{"compound": "cubic Zr6ScN8", "space_group": "Fm-3m, cubic", "method": "r2SCAN", "phonon-limited resistivity at 300 K along the best direction in r2SCAN [μΩ cm]": 18.22}